Calculated properties

When Ba2Pd (space group Pnma) is calculated with r²SCAN, the cell volume V is 455.5 Å³ and the number of atoms in the cell is 12.

We ran r2SCAN+SOC on InPGe (space group P6_3/mmc) (remark: doubtful: it relaxed to a cell whose proportions differ from the given one's by over 8%) and found that its cell volume V is 135.2 Å³ and its number of formula units Z is 2.

We ran PET-OMAD-S+D3(BJ) (machine-learned potential) on SnBiSbTe4 (space group I-4m2) and found that its cell volume V (Z = 2) is 443.3 Å³.

When MnFe2 (space group Cmmm) is calculated with MEAM (force field), the cell volume V (Z = 4) is 142.7 Å³.

When LiNiFe4O8 (space group R3m) is calculated with r2SCAN+U, the cell volume V (hexagonal axes, 42 atoms) is 429.2 Å³ and the volume per atom is 10.22 Å³.

When CsO3Cl (space group R3m) is calculated with DFT-LDA, the cell volume V (hexagonal axes, 15 atoms) is 259.6 Å³.

We ran GGA-PBEsol on Sr6Te2S3Se (space group C2) and found that its cell volume V is 725.0 Å³ and its number of formula units Z is 2.

When Ni5AuSn2 (space group Amm2) is calculated with r²SCAN, the cell volume V is 217.1 Å³, the number of atoms in the cell is 16 and the volume per atom is 13.57 Å³.

When TaAuAl (space group P6_3/mmc) is calculated with HSE12, the cell volume V (Z = 2) is 99.00 Å³ and the volume per atom is 16.50 Å³.

When WP (space group I41md) is calculated with GGA-PBEsol, the cell volume V (8 atoms) is 114.3 Å³.

We ran GGA-PBEsol on Co2AgSi2 (space group P4/mbm) and found that its cell volume V is 118.4 Å³ and its number of atoms in the cell is 10.

We ran r²SCAN on Cu2ZnSiTe3S (space group Pc) and found that its cell volume V is 387.0 Å³ and its number of formula units Z is 2.

We ran SevenNet-l3i5 (machine-learned potential) on Rh2AgIn3 (space group P4/mmm) and found that its cell volume V (Z = 1) is 110.9 Å³.

When Y2IrGe (space group P2_1/m) is calculated with r²SCAN, the cell volume V is 179.4 Å³ and the number of atoms in the cell is 8.

We ran GGA-PBE on In6AlBN2P6 (space group Imm2) and found that its cell volume V (Z = 2) is 667.4 Å³.

When Cs2NaGdBr6 (space group Fm-3m) is calculated with r2SCAN+rVV10, the cell volume V (Z = 4) is 1428 Å³ and the volume per atom is 35.70 Å³.